MnPbTeO6 (space group #149) | PET-OMat-S (machine-learned potential) (remark: not the ground state) | volume of the unit cell 127.4 Å³ | number of formula units Z 1
NiCoAl2 (space group #123) | GGA-PBE | volume of the unit cell (4 atoms) 47.59 Å³